Computed values

- Rb2SiS3 (C2/m): r²SCAN+rVV10 conventional cell volume 696.7 Å³, number of atoms in the cell 24, volume per atom 29.03 Å³
- YCuSn (Pnma): r²SCAN conventional cell volume (12 atoms) 256.8 Å³